Compound & Symmetry & Functional & Result \\
\hline
Ra2AgScO4 & P4/mmm & r2SCAN+SOC & valence spin splitting 0.00 meV; valence spin splitting coefficient α 0.00 eV Å; conduction spin splitting 0.00 meV; conduction spin splitting coefficient α 0.00 eV Å \\
HfCl4 & P2/c & r2SCAN+SOC & valence spin splitting 0.00 meV; valence spin splitting coefficient α 0.00 eV Å; conduction spin splitting 0.00 meV; conduction spin splitting coefficient α 0.00 eV Å \\
LiSbAt4 & C2/m & r2SCAN+SOC & valence spin splitting 0.00 meV; valence spin splitting coefficient α 0.00 eV Å; conduction spin splitting 0.00 meV; conduction spin splitting coefficient α 0.00 eV Å \\
C7H9N3S & P21/c & r2SCAN+SOC & valence spin splitting 0.00 meV; valence spin splitting coefficient α 0.00 eV Å; conduction spin splitting 0.00 meV; conduction spin splitting coefficient α 0.00 eV Å \\
Au2O(SeO3)2 & Pba2 & r2SCAN+SOC & valence spin splitting 20 meV; valence spin splitting coefficient α 0.12 eV Å; conduction spin splitting 14 meV; conduction spin splitting coefficient α 0.19 eV Å \\
K3BiZn2O6 & C2/m & r2SCAN+SOC & valence spin splitting 0.00 meV; valence spin splitting coefficient α 0.00 eV Å; conduction spin splitting 0.00 meV; conduction spin splitting coefficient α 0.00 eV Å \\
Cs2MoS4 & Pnma & r2SCAN+SOC & valence spin splitting 0.00 meV; valence spin splitting coefficient α 0.00 eV Å; conduction spin splitting 0.00 meV; conduction spin splitting coefficient α 0.00 eV Å \\
Y(NH3)Br3 & P-1 & r2SCAN+SOC & valence spin splitting 0.00 meV; valence spin splitting coefficient α 0.00 eV Å; conduction spin splitting 0.00 meV; conduction spin splitting coefficient α 0.00 eV Å \\
HgCdIn2I4 & C2/m & r2SCAN+SOC & valence spin splitting 0.00 meV; valence spin splitting coefficient α 0.00 eV Å; conduction spin splitting 0.00 meV; conduction spin splitting coefficient α 0.00 eV Å \\
AuSbO4 & Cmmm & r2SCAN+SOC & valence spin splitting 0.00 meV; valence spin splitting coefficient α 0.00 eV Å; conduction spin splitting 0.00 meV; conduction spin splitting coefficient α 0.00 eV Å \\
LiBeAs & P4/nmm & r2SCAN+SOC & valence spin splitting 0.00 meV; valence spin splitting coefficient α 0.00 eV Å; conduction spin splitting 0.00 meV; conduction spin splitting coefficient α 0.00 eV Å \\
C8H8CdN6S2 & P21/c & r2SCAN+SOC & valence spin splitting 0.00 meV; valence spin splitting coefficient α 0.00 eV Å; conduction spin splitting 0.00 meV; conduction spin splitting coefficient α 0.00 eV Å \\
FrCuH4 & C2/m & r2SCAN+SOC & valence spin splitting 0.00 meV; valence spin splitting coefficient α 0.00 eV Å; conduction spin splitting 0.00 meV; conduction spin splitting coefficient α 0.00 eV Å \\
tetradymite (Bi14Te13S8) & R-3 & r2SCAN+SOC & valence spin splitting 0.00 meV; valence spin splitting coefficient α 0.00 eV Å; conduction spin splitting 0.00 meV; conduction spin splitting coefficient α 0.00 eV Å \\
hexagonal LaCl3 & - & r2SCAN+SOC & valence spin splitting 0.00 meV; valence spin splitting coefficient α 0.00 eV Å; conduction spin splitting 0.00 meV; conduction spin splitting coefficient α 0.00 eV Å \\
AgInF4 & Cmmm & r2SCAN+SOC & valence spin splitting 0.00 meV; valence spin splitting coefficient α 0.00 eV Å; conduction spin splitting 0.00 meV; conduction spin splitting coefficient α 0.00 eV Å \\
Cs3AgS2 & R-3c & r2SCAN+SOC & valence spin splitting 0.00 meV; valence spin splitting coefficient α 0.00 eV Å; conduction spin splitting 0.00 meV; conduction spin splitting coefficient α 0.00 eV Å \\
Rb2NaGaAs2 & Ibam & r2SCAN+SOC & valence spin splitting 0.00 meV; valence spin splitting coefficient α 0.00 eV Å; conduction spin splitting 0.00 meV; conduction spin splitting coefficient α 0.00 eV Å \\
CsRbSbF5 & Cmcm & r2SCAN+SOC & valence spin splitting 0.00 meV; valence spin splitting coefficient α 0.00 eV Å; conduction spin splitting 0.00 meV; conduction spin splitting coefficient α 0.00 eV Å \\
Li2BeI4 & I-42m & r2SCAN+SOC & valence spin splitting 0.00 meV; valence spin splitting coefficient α 0.11 eV Å; conduction spin splitting 0.00 meV \\
K2PbCl4 & Pbam & r2SCAN+SOC & valence spin splitting 0.00 meV; valence spin splitting coefficient α 0.00 eV Å; conduction spin splitting 0.00 meV; conduction spin splitting coefficient α 0.00 eV Å \\
LaAgO2 & R-3m & r2SCAN+SOC & valence spin splitting 0.00 meV; valence spin splitting coefficient α 0.00 eV Å; conduction spin splitting 0.00 meV; conduction spin splitting coefficient α 0.00 eV Å \\
RbCaPO4 & P21/m & r2SCAN+SOC & valence spin splitting 0.00 meV; valence spin splitting coefficient α 0.00 eV Å; conduction spin splitting 0.00 meV; conduction spin splitting coefficient α 0.00 eV Å \\
CsKNaSb & P-3m1 & r2SCAN+SOC & valence spin splitting 0.00 meV; valence spin splitting coefficient α 0.00 eV Å; conduction spin splitting 0.00 meV; conduction spin splitting coefficient α 0.00 eV Å \\
C28H28CdCl2N8 & P-1 & r2SCAN+SOC & valence spin splitting 0.00 meV; valence spin splitting coefficient α 0.00 eV Å; conduction spin splitting 0.00 meV; conduction spin splitting coefficient α 0.00 eV Å \\
BaTiSiO5 & C2/c & r2SCAN+SOC & valence spin splitting 0.00 meV; valence spin splitting coefficient α 0.00 eV Å; conduction spin splitting 0.00 meV; conduction spin splitting coefficient α 0.00 eV Å \\
RuSeS & P213 & r2SCAN+SOC & valence spin splitting 31 meV; conduction spin splitting 0.00 meV \\
KNbTeO6 & Ima2 & r2SCAN+SOC & valence spin splitting 0.00 meV; conduction spin splitting 0.00 meV; conduction spin splitting coefficient α 0.06 eV Å \\
C5H3BrO2 & P21/c & r2SCAN+SOC & valence spin splitting 0.00 meV; valence spin splitting coefficient α 0.00 eV Å; conduction spin splitting 0.00 meV; conduction spin splitting coefficient α 0.00 eV Å \\
Ag4TiS5 & I4 & r2SCAN+SOC & valence spin splitting 6 meV; conduction spin splitting 0.00 meV; conduction spin splitting coefficient α 0.13 eV Å \\
RbAlAs2O7 & P-1 & r2SCAN+SOC & valence spin splitting 0.00 meV; valence spin splitting coefficient α 0.00 eV Å; conduction spin splitting 0.00 meV; conduction spin splitting coefficient α 0.00 eV Å \\
C13H12F3IN2 & P-1 & r2SCAN+SOC & valence spin splitting 0.00 meV; valence spin splitting coefficient α 0.00 eV Å; conduction spin splitting 0.00 meV; conduction spin splitting coefficient α 0.00 eV Å \\